{"compound": "Ba2LaTaO6", "space_group": "#148", "method": "MACE-MPA-0 (machine-learned potential)", "unit-cell volume (hexagonal axes, Z = 3) [Å³]": 498.5, "volume per atom [Å³]": 16.62}
{"compound": "ZrFe2Zn20", "space_group": "#227", "method": "DFT-r2SCAN", "volume of the conventional unit cell (Z = 8) [Å³]": 2586}
{"compound": "ZnNi2GeO5", "space_group": "#5", "method": "r2SCAN+U", "conventional cell volume [Å³]": 1430, "number of atoms in the cell": 144, "volume per atom [Å³]": 9.930}
{"compound": "SrCaTi2O6", "space_group": "#121", "method": "DFT-PBEsol", "volume of the conventional unit cell [Å³]": 228.9, "number of formula units Z": 2}
{"compound": "AgHg2GaF8", "space_group": "C2/m", "method": "DFT-r2SCAN", "volume of the conventional unit cell [Å³]": 354.0, "number of formula units Z": 2}
{"compound": "MgMn2O4", "space_group": "R3m", "method": "DFT-r2SCAN", "remark": "not the ground state", "cell volume (hexagonal axes) [Å³]": 447.3, "number of formula units Z": 6, "volume per atom [Å³]": 10.65}
{"compound": "NpBr3Cl", "space_group": "#51", "method": "r2SCAN+rVV10", "volume of the unit cell (Z = 2) [Å³]": 331.4}
{"compound": "NbRh3", "space_group": "Pm-3m", "method": "DFT-r2SCAN", "unit cell volume (4 atoms) [Å³]": 57.88}
{"compound": "CuPt-ordered In0.5Ga0.5P", "space_group": "#160", "method": "DFT-HSE06", "volume of the unit cell (hexagonal axes) [Å³]": 276.0, "number of atoms in the cell": 12}
{"compound": "CaPd3Si2", "space_group": "#191", "method": "SevenNet-l3i5 (machine-learned potential)", "conventional cell volume [Å³]": 103.9, "number of atoms in the cell": 6}
{"compound": "WCo", "space_group": "#187", "method": "DFT-PBEsol", "unit cell volume (2 atoms) [Å³]": 26.11}
{"compound": "TiNbIn", "space_group": "#107", "method": "r2SCAN+SOC", "unit cell volume [Å³]": 112.7, "number of atoms in the cell": 6}
{"compound": "Li2GeMoO6", "space_group": "#146", "method": "r2SCAN+rVV10", "cell volume (hexagonal axes, Z = 3) [Å³]": 301.5, "volume per atom [Å³]": 10.05}
{"compound": "ordered Zn0.75Hg0.25S", "space_group": "#25", "method": "Stillinger-Weber (force field)", "volume of the unit cell (8 atoms) [Å³]": 168.6}
{"compound": "SnTa2O6", "space_group": "#2", "method": "DFT-r2SCAN", "unit cell volume (18 atoms) [Å³]": 274.1, "volume per atom [Å³]": 15.23}
{"compound": "Ba2PI", "space_group": "#166", "method": "r2SCAN+rVV10", "unit-cell volume (hexagonal axes) [Å³]": 478.8, "number of formula units Z": 3}
{"compound": "AgHgSI", "space_group": "#26", "method": "r2SCAN+rVV10", "unit-cell volume (8 atoms) [Å³]": 233.7}
{"compound": "TiWS3Se", "space_group": "#156", "method": "HSE06+D3(BJ)", "unit cell volume (6 atoms) [Å³]": 107.2, "volume per atom [Å³]": 17.87}
{"compound": "PdCoB2", "space_group": "#31", "method": "PET-OMat-S (machine-learned potential)", "unit-cell volume (Z = 2) [Å³]": 73.32, "volume per atom [Å³]": 9.165}
{"compound": "SrHgO2", "space_group": "#194", "method": "DFT-r2SCAN", "unit cell volume [Å³]": 161.8, "number of atoms in the cell": 8, "volume per atom [Å³]": 20.22}
{"compound": "CdZr(AsO4)2", "space_group": "#119", "method": "r2SCAN+rVV10", "cell volume V [Å³]": 291.1, "number of atoms in the cell": 24}
{"compound": "Nb6MoPd", "space_group": "#47", "method": "DFT-PBEsol", "conventional cell volume [Å³]": 134.9, "number of atoms in the cell": 8}
{"compound": "tetragonal CsAuI3 perovskite", "space_group": "I4/mmm", "method": "revPBE+D3(BJ)", "volume of the conventional unit cell (Z = 4) [Å³]": 832.4, "volume per atom [Å³]": 41.62}
{"compound": "Na2MgBr2Cl2", "space_group": "#139", "method": "r2SCAN+SOC", "cell volume [Å³]": 364.6, "number of formula units Z": 2, "volume per atom [Å³]": 26.05}